Simulation summary

Compound	Symmetry	Functional	Result
Sb3AsS6	Pmc21	r2SCAN+rVV10	unit cell volume (20 atoms) 480.2 Å³
tetragonal lutetium oxide bromide	#129	r2SCAN+D3(BJ)	unit cell volume 116.8 Å³; number of formula units Z 2; volume per atom 19.47 Å³
cubic Mg23La6Sb	#225	DFT (r2SCAN)	unit cell volume 3185 Å³; number of formula units Z 4
orthorhombic Cd5STe4	#44	HSE12s	unit cell volume 661.7 Å³; number of formula units Z 2
KMgBi	P4/nmm	DFT (PBE)	unit cell volume (Z = 2) 207.1 Å³; volume per atom 34.52 Å³
HfIrAg	Cmcm	OFR2	unit cell volume (12 atoms) 207.1 Å³; volume per atom 17.26 Å³
triclinic HfCuO3	#2	DFT (r2SCAN)	unit cell volume 446.4 Å³; number of atoms in the cell 40
cubic gold	#213	DFT (r2SCAN)	unit cell volume 362.0 Å³; number of atoms in the cell 20
cubic thorium monosulphide	#225	DFT (PBE)	unit cell volume 187.0 Å³; number of formula units Z 4
hexagonal lithium zinc phosphide	#186	DFT (r2SCAN)	unit cell volume 89.82 Å³; number of formula units Z 2
monoclinic PbHF3	#11	DFT (r2SCAN)	unit cell volume (10 atoms) 125.1 Å³
Ni2AgCuIn2	P-6m2	hybrid DFT (HSE06)	unit cell volume (6 atoms) 93.23 Å³
LiNbO3-type ZnSnO3	R3c	r2SCAN+rVV10	unit cell volume (hexagonal axes, Z = 6) 335.1 Å³
trigonal Mo4TiTe6Se4	#156	rev-vdW-DF2	unit cell volume (15 atoms) 351.5 Å³
PdNiSi4	R-3m	DFT (PBEsol)	unit cell volume (hexagonal axes) 260.8 Å³; number of formula units Z 3
trigonal SnZrSSe3	#156	PBE+D3(BJ)	unit cell volume 146.6 Å³; number of atoms in the cell 6
monoclinic SnSiGe	#8	DFT (PBE)	unit cell volume 315.8 Å³; number of atoms in the cell 12
monoclinic NdPr2LaN4	#10	DFT (r2SCAN)	unit cell volume (Z = 1) 142.5 Å³; volume per atom 17.81 Å³
monoclinic InCdNaS3	#8	PET-OMat-S (machine-learned potential)	unit cell volume (Z = 2) 326.5 Å³
monoclinic RaCmF5	#15	DFT (r2SCAN)	unit cell volume (28 atoms) 466.5 Å³; volume per atom 16.66 Å³
Al2Ga3P2As3	Cm	GFN1-xTB (tight binding)	unit cell volume 451.2 Å³; number of formula units Z 2
monoclinic WTiO4	#12	DFT (r2SCAN)	unit cell volume 256.8 Å³; number of atoms in the cell 24
InAlN2	Pna21	PET-OMAD-S (machine-learned potential)	unit cell volume 203.8 Å³; number of atoms in the cell 16; volume per atom 12.73 Å³
trigonal AlIn2Sb3	#156	WC	unit cell volume (Z = 1) 195.1 Å³
Ti2Ni	Fd-3m	DFT (r2SCAN)	unit cell volume (Z = 32) 1420 Å³
tetragonal B2CO	#122	DFT-LDA	unit cell volume 99.46 Å³; number of atoms in the cell 16
triclinic GaIn2Mg	#1	DFT (r2SCAN)	unit cell volume 784.3 Å³; number of atoms in the cell 32
cinnabar-type HgSe	P3221	r2SCAN+rVV10	unit cell volume 157.7 Å³; number of formula units Z 3
Ga5AlP4As2	P3m1	PET-MAD-S 1.6 (machine-learned potential)	unit cell volume (12 atoms) 255.5 Å³
hexagonal GaInSc2Se6	#187	MACE-MPA-0 (machine-learned potential)	unit cell volume 261.7 Å³; number of formula units Z 1
Ge3Si3C2	Pmm2	GFN1-xTB (tight binding)	unit cell volume 137.2 Å³; number of atoms in the cell 8
tetragonal VNbBa2O6	#139	r2SCAN+U	unit cell volume 265.8 Å³; number of atoms in the cell 20